Formula & Symmetry & System & Method & Remark & Result & lab value \\
\hline
HfZrO$_{4}$ & Pc, no. 7 & hafnium vacancy next to a tantalum substitutional on hafnium (V$_\text{Hf}$–Ta$_\text{Hf}$), chemically ordered alloy & r2SCAN meta-GGA & the host may rearrange around Ta_Hf–v_Hf(0) & transition level ε(0/−) measured from the VBM 0.98 eV & - \\
Pb2Pd(SeO3)2Cl2 & P21/c & - & r2SCAN meta-GGA & - & occupation n_4p per Se atom 2.1; barycentre of the filled part of the Se 4p band referenced to the valence band edge E$_{v}$ -5.35 eV; occupation n_3p per Cl atom 5.4; barycentre of the filled part of the Cl 3p band referenced to the valence band edge E$_{v}$ -2.70 eV; occupation n_2p per O atom 4.9; barycentre of the filled part of the O 2p band referenced to the valence band edge E$_{v}$ -3.42 eV & - \\
orthorhombic Ba$_{2}$In$_{2}$O$_{5}$ & Pmm2, no. 25 & - & r2SCAN shifted to the HSE06 gap & - & n (E ∥ a, λ = 589 nm) 2.10; refractive index at 589 nm for light polarized along b 2.15; index of refraction along c at a wavelength of 589 nm 2.03 & - \\
tetragonal Ba$_{2}$HfTiO$_{6}$ & P4mm, no. 99 & niobium substitutional on titanium (Nb$_\text{Ti}$) & r2SCAN with HSE06 band edges & further charges may be stable & E$_{ZPL}$ (hole capture, initial charge 0) 3.54 eV; Franck–Condon relaxation energy on hole trapping by the 0 charge state 0.82 eV; mean phonon energy of the q → q + 1 hole-capture transition with q = 0 77 meV; lower-bound estimate of the Huang–Rhys parameter S for hole trapping in charge state 0 10.6; classical activation barrier to radiationless hole capture at a centre of charge 0 2.26 eV; PL peak position for radiative hole capture by the 0 charge state 2.72 eV & - \\
orthorhombic CaPdAg$_{2}$ & Cmcm, no. 63 & - & r2SCAN meta-GGA & - & hyperbolic bandwidth 0.00 eV; average interband ε₂ between 800 and 2500 nm 31 & - \\
Cu3Au-type Mn$_{3}$Ge & - & -1% (001) biaxial strain & optB86b-vdW & - & computed band gap E$_{g}$ 0.00 eV & unstrained Mn3Ge (phase not stated): band gap 0 eV (a metal, no gap) \\
Cu3Co2AlO6 & C2/m & - & r2SCAN+U & - & incompressibility 195 GPa & - \\
Mg3Y2Au4 & P-3m1 & (10-10) surface, 4.1 Å film & HSE06 hybrid DFT & - & work function 3.09 eV & - \\
trigonal NiPt$_{2}$ & P-3m1, no. 164 & - & r2SCAN meta-GGA & - & ħω_p (intraband, unscreened) 6.85 eV; lowest unscreened intraband plasma energy over electric-field directions 2.91 eV; plasmonic FOM (−Re ε/Im ε) at 633 nm 0.63; solar absorptance α$_{s}$ (opaque) 25 %; T$_{vis}$ of a 10 nm film 17 %; hyperbolic bandwidth 0.09 eV & - \\
w-AlN & - & native nitrogen interstitial next to an oxygen substitutional on nitrogen (N$_\text{i}$–O$_\text{N}$) & r2SCAN meta-GGA & O_N–N_i(+2) is lower with its parts further apart; the host may rearrange around O_N–N_i(+2); the host may rearrange around O_N–N_i(+1) & transition level ε(2+/+) measured from the VBM 0.19 eV & - \\
tetragonal TmAgS$_{2}$ & I4$_{1}$md, no. 109 & - & r2SCAN meta-GGA & 4f levels left out & convex hull distance ΔE$_{hull}$ 18 meV atom⁻¹; density 6.66 g/cm3 & - \\
triclinic Cr$_{2}$TcAsO$_{6}$ & P1, no. 1 & - & HSE06 hybrid DFT & - & computed band gap E$_{g}$ 1.90 eV & - \\